First-principles data

With DFT-r2SCAN, we obtain for SrSi7N10 (Pc) a switching energy barrier ΔE (upper limit) of 271 meV per atom, an upper bound on the polar well depth of 238 meV per atom, an upper bound on the theoretical polarization switching field of 125 MV/cm and an energy difference ΔE (non-polar reference minus polar structure) of 238 meV per atom.